r²SCAN predicts that ThAsS (No. 129) (remark: metallic, and in good metals electrons carry most of the heat) has a bulk over shear modulus of 1.97, a longitudinal sound speed of 4.56 km/s, a transverse sound speed of 2.51 km/s, a mean sound speed of 2.80 km/s, a Debye temperature of 295 K and a minimum lattice thermal conductivity of 0.67 W/(m K).
r2SCAN with HSE06 band edges gives K on Ba's site in BaZn2Si2O7 (Cmcm) (remark: further charges may be stable) a unpaired electrons (charge 0) of 1 and a unpaired electrons (charge -1) of 0.00.
r²SCAN gives Sr3Ga11 (No. 71) a plasma frequency of 4.67 eV, a rms Fermi velocity of 7.26 ×10⁵ m/s, a resistivity times mean free path of 17.8 ×10⁻¹⁶ Ω m², a lowest plasma frequency of 4.04 eV, a highest plasma frequency of 5.12 eV and a resistivity times mean free path along best axis of 16.1 ×10⁻¹⁶ Ω m².
In experiments on LiCl (Fm-3m), the bulk modulus is 31.9 GPa (piston volume). r2SCAN+D4 gives rock-salt lithium chloride (No. 225) a bulk modulus of 36 GPa.
r²SCAN gives YbPdSb (Pnma) a quadrupole coupling size (Sb) of 116 MHz and a highest NQR line (Sb) of 34.3 MHz.
r²SCAN predicts that Y3Al4Sn2 (P-62m) has a volume of 22.5 Å³/atom.
r2SCAN+U predicts that CaMgNiF6 (No. 163) (temp. 600 K) has a median free path (heat carriers) of 11 nm, a median speed (heat carriers) of 2.9 km/s and a median lifetime (heat carriers) of 3.2 ps.
r²SCAN gives SrCaZn2Sn2 (No. 164) (remark: metallic, and in good metals electrons carry most of the heat) a bulk over shear modulus of 1.28, a longitudinal sound speed of 4.20 km/s, a transverse sound speed of 2.60 km/s, a mean sound speed of 2.87 km/s, a Debye temperature of 286 K and a minimum lattice thermal conductivity of 0.59 W/(m K).
SCAN gives Ca3TaN3 (No. 63) (remark: doubtful: it includes the strain energy of another functional's geometry) a formation energy of -1.28 eV/atom.
r2SCAN+D3(BJ) gives Ti2GeAsTe2 (No. 115) (remark: without LO-TO splitting) a highest zone-center phonon frequency of 305 cm-1.
r2SCAN with HSE06 band edges predicts that the Nb3Sn–AlGaAs2(110) interface (remark: this method failed its lab check) has an electron barrier of 0.85 eV and a hole barrier of 0.89 eV.
r²SCAN gives FrKCl2 (No. 166) (remark: doubtful) a hole mass (harmonic mean over directions) of 1.637 m_e.